At the RPBE level, Si (silicon) shows a unit cell volume (8 atoms) of 166.6 Å³.
According to r2SCAN+rVV10, Ca2BiI (P63/mmc) has a volume of the conventional unit cell of 282.0 Å³ and a number of atoms in the cell of 8.
According to r2SCAN+rVV10, ordered Cs0.5Na0.5MnAs (P4/nmm, tetragonal) has a volume of the unit cell of 290.4 Å³ and a number of atoms in the cell of 12.
According to PBEsol+D3(BJ), Te2As2Se (R-3m, rhombohedral) has a cell volume V (hexagonal axes) of 375.8 Å³, a number of formula units Z of 3 and a volume per atom of 25.05 Å³.
At the LDA+U level, Mg2GdPd (I4/mmm) (remark: doubtful: it relaxed to a cell whose proportions differ from the given one's by over 8%) shows a cell volume V (Z = 2) of 154.7 Å³.
At the SevenNet-0 (machine-learned potential) level, Ti2Mo9Cu (C2/m) shows a unit cell volume of 372.5 Å³ and a number of formula units Z of 2.
According to PET-OMat-S (machine-learned potential), GdYGe2 (Amm2, orthorhombic) has a volume of the conventional unit cell of 187.7 Å³, a number of atoms in the cell of 8 and a volume per atom of 23.47 Å³.
At the r2SCAN level, Na4GaRh3S8 (R-3m) shows a cell volume (hexagonal axes) of 856.3 Å³ and a number of formula units Z of 3.
At the r2SCAN level, BaF2 (barium fluoride) (P4/nmm, tetragonal) shows a cell volume of 108.5 Å³ and a number of formula units Z of 2.
According to LDA, Mn2SnTe4 (Cmmm, orthorhombic) (remark: not the ground state) has a unit cell volume (Z = 2) of 357.4 Å³ and a volume per atom of 25.53 Å³.
At the r2SCAN level, GaSbO4 (gallium antimonate) (Cmmm, orthorhombic) shows a unit cell volume (12 atoms) of 129.2 Å³.
At the HSE06 level, ordered Cd0.25Zn0.75Se0.75Te0.25 (R3m, rhombohedral) shows a conventional cell volume (hexagonal axes, 24 atoms) of 623.9 Å³.
At the PET-MAD-S 1.6 (machine-learned potential) level, AlInGa2As4 (P-42m) shows a volume of the unit cell (8 atoms) of 193.4 Å³.
At the r2SCAN level, CdTiGeO5 (C2/c, monoclinic) shows a volume of the unit cell (32 atoms) of 382.1 Å³.
At the r2SCAN level, CaSc4Ni5 (P4/mmm, tetragonal) shows a conventional cell volume (Z = 1) of 163.4 Å³.
At the r2SCAN level, Pt4AgTiCu4 (Pmmm) shows a unit cell volume of 140.0 Å³, a number of atoms in the cell of 10 and a volume per atom of 14.00 Å³.
According to r2SCAN+rVV10, Cs2LiLaI6 (I4/m, tetragonal) has a unit-cell volume (20 atoms) of 875.4 Å³.
At the r2SCAN+D3(BJ) level, PtAgBr6 (C2/m) shows a unit-cell volume (16 atoms) of 463.1 Å³ and a volume per atom of 28.94 Å³.
At the r2SCAN level, ZrP2 (zirconium diphosphide) (Pnma, orthorhombic) shows a cell volume of 202.2 Å³ and a number of formula units Z of 4.
At the r2SCAN+rVV10 level, Ag2ScSbO5 (C2, monoclinic) shows a cell volume V (36 atoms) of 536.0 Å³.
According to PBEsol, TaNbRe2 (C2/m, monoclinic) has a unit cell volume of 126.9 Å³ and a number of formula units Z of 2.
At the PET-MAD-S 1.6 (machine-learned potential) level, Y3Au4Ga2 (C2/m, monoclinic) shows a volume of the unit cell of 377.1 Å³ and a number of atoms in the cell of 18.
According to PBEsol, SrCaF4 (R-3m, rhombohedral) has a unit-cell volume (hexagonal axes) of 263.6 Å³, a number of formula units Z of 3 and a volume per atom of 14.65 Å³.
At the vdW-DF-cx level, 4H-tin diselenide shows a unit cell volume (6 atoms) of 153.5 Å³.